Computed values

At the r²SCAN level, orthorhombic Na<sub>2</sub>O (space group Pnma, No. 62) shows a mean lattice thermal conductivity at 300 K of 1.999 W/(m K) and a mean lattice thermal conductivity at 300 K with a single isotope of each element of 2.000 W/(m K).
At the PET-OMat-S (machine-learned potential) level, tetragonal SiSe<sub>2</sub> (space group I-42d, No. 122) (+1.2% equibiaxial strain in (001)) shows a mean lattice thermal conductivity at 300 K of 5.525 W/(m K), a lattice thermal conductivity across the c axis at 300 K of 5.622 W/(m K), a lattice thermal conductivity along the c axis at 300 K of 5.331 W/(m K) and a mean lattice thermal conductivity at 300 K with a single isotope of each element of 5.747 W/(m K).